Calculated properties

Crystal & Space group & Functional & D(E$_{F}$) [per eV per atom] \\
\hline
iron monoaluminide & P2$_{1}$/m, monoclinic & DFT-r2SCAN & 0.53 \\